Computed values

wurtzite CdS (P63mc)
functional: r²SCANh
highest zone-centre mode frequency (LO/TO splitting included): 300 cm⁻¹
expt.: zone-centre LO phonon = 36.8 meV (300 K)

Ti2AlC MAX phase
functional: BLYP
remark: the same as without the splitting, since it is a metal in BLYP
highest zone-centre mode frequency (LO/TO splitting included): 602 cm⁻¹

monteponite (cadmium oxide)
functional: PBE+D3
remark: the same as without the splitting, since it is a metal in PBE+D3
highest zone-centre mode frequency (LO/TO splitting included): 249 cm⁻¹
expt.: zone-centre LO phonon = 527 cm⁻¹ (cubic)

rock salt barium selenide (Fm-3m, #225)
functional: r²SCAN+rVV10
highest zone-centre mode frequency (LO/TO splitting included): 175 cm⁻¹
ωLO(q → 0): 175 cm⁻¹
expt.: zone-centre LO phonon = 156 cm⁻¹